Crystal & Symmetry & System & Method & Remark & Result & observed \\
\hline
Cs$_2$AgCo$_3$F$_{12}$ & No. 12 & - & HSE06 & - & calculated band gap 2.11 eV & - \\
MgAg3Zn3 & P63/m & (0001) surface, 9.0 Å film & LDA & doubtful: it includes the strain energy of another functional's geometry & surface energy per unit area 1.46 J m⁻² & - \\
BaNi$_3$P$_3$ & No. 223 & - & r2SCAN & - & imaginary dielectric function ε$_2$ (interband only) at 3 eV 3.5; imaginary dielectric function ε$_2$ (interband only) at 5 eV 8.0 & - \\
Ba$_4$Sn$_3$O$_{10}$ & No. 139 & - & r2SCAN & - & mean Bader charge on barium atoms 1.57 e; mean Bader charge on tin atoms 2.56 e; mean Bader charge on oxygen atoms -1.40 e & - \\
Ga$_2$TeS$_2$ & No. 109 & conduction electrons & r²SCAN with spin–orbit coupling & - & maximum S²σ/τ at room temperature for abs(S) ≥ 100 μV/K 14 ×10¹⁰ W/(m K² s) & - \\
HfNb2N & P4/nmm & - & PBEsol & - & cell volume per atom 14.8 Å3/atom & - \\
alpha-Sm2S3 & Pnma & - & r²SCAN shifted to the HSE06 gap & - & refractive index at 589 nm for light polarized along a 2.86; refractive index for 589 nm light polarised parallel to the b-axis 2.87; refractive index along the c axis at 589 nm 2.90 & - \\
Y$_3$SbAs$_2$ & No. 164 & - & r²SCAN+rVV10 & - & wavelength of the reflectance dip 720 nm; reflectance at the dip 35 % & - \\
InO$_2$H & No. 58 & - & r2SCAN & - & modulus of elasticity in shear 74.8 GPa; Young modulus 196 GPa; Poisson's ratio ν 0.31; crystallographic density D$_x$ 6.27 g/cm3; inverse volume compressibility 176 GPa; universal elastic anisotropy index 0.27 & InO2H (Pmn21): density = 6.25 g/cm³ (X-ray density) \\
ordered Mg$_{0.5}$Cd$_{0.5}$Te & No. 59 & superlattice, 2/2 stacking & MACE-MPA-0 (machine-learned potential) & - & cell volume per atom 28.0 Å3/atom & - \\
CaAl$_2$Se$_2$S$_2$ & No. 66 & - & r²SCAN+rVV10 & - & magnetic moment 0.00 μ_B/atom & - \\
K$_3$Rh$_2$IrSe$_6$ & No. 12 & - & r²SCAN shifted to the HSE06 gap & - & calculated E$_{onset}$ − E$_g$ 0.22 eV; E$_{onset}$ (direct absorption, α = 10/μm) 2.23 eV; ideal solar cell efficiency η (thickness L = 0.5 μm, direct absorption) 19.9 % & - \\
Ca3Rh6Sn5 & Pmmn & - & r2SCAN & - & average Bader volume per Ca atom 13.7 Å3; average Bader volume per Rh atom 22.3 Å3; average Bader volume per Sn atom 22.9 Å3 & - \\
AgIrF$_7$ & No. 62 & - & r²SCAN shifted to the HSE06 gap & - & calculated E$_{onset}$ − E$_g$ 0.01 eV; E$_{onset}$ (direct absorption, α = 10/μm) 1.63 eV; ideal solar cell efficiency η (thickness L = 0.5 μm, direct absorption) 30.7 % & - \\
Y2CrMoCSi2 & Cm & - & PET-OMat-S (machine-learned potential) & - & E$_f$ -0.60 eV atom⁻¹ & - \\
ScTaO$_4$ & No. 12 & - & MACE-MPA-0 (machine-learned potential) & - & E$_f$ -3.36 eV atom⁻¹ & - \\
amorphous Se$_{0.4}$Sb$_{0.29}$Ge$_{0.21}$In$_{0.1}$ & - & - & r2SCAN & a learned potential made the glass & static relative permittivity ε$_r$ 28.676 & - \\
cubic NiMnSb (111)/cubic Nb$_3$Ge (111) & - & - & r²SCAN+rVV10 & - & interfacial work of separation 3.23 J m⁻²; minimum interfacial distance 2.61 Å; contact potential V$_c$ -0.27 eV & - \\
YZn$_3$(001) & No. 62 & terminated by Y over Zn & r2SCAN & - & surface energy per unit area 1.27 J m⁻² & - \\
Zr$_2$S$_3$ & No. 163 & - & r2SCAN & - & spectral reflectance R(λ) at 450 nm 23 %; spectral reflectance R(λ) at 550 nm 15 %; spectral reflectance R(λ) at 633 nm 36 %; spectral reflectance R(λ) at 650 nm 40 % & - \\
Ba$_6$Ga$_2$O$_8$(O$_2$) & No. 87 & - & r2SCAN & - & relative mass increase Δm/m$_0$ for the first Ni uptake step 3.5 % & - \\
P63/mmc Dy(0001) on I4/mcm CuAl2(110) & - & - & r²SCAN+rVV10 & - & interfacial work of separation 2.83 J m⁻²; minimum interfacial distance 2.76 Å; contact potential V$_c$ -1.14 eV & - \\
β-Ga$_2$O$_3$ (100)/LuB$_2$ interface & - & - & r²SCAN with HSE06 band edges & this method failed its lab check & barrier height Φ$_{Bn}$ -0.05 eV; barrier height Φ$_{Bp}$ 4.23 eV & - \\
EuZnAsF & No. 129 & evaluated at temperature T = 300 K & r2SCAN & - & lattice thermal conductivity κ$_L$ in the a direction 4.5 W m-1 K-1; b-axis lattice thermal conductivity 4.5 W m-1 K-1; lattice thermal conductivity along the c axis 3.1 W m-1 K-1 & - \\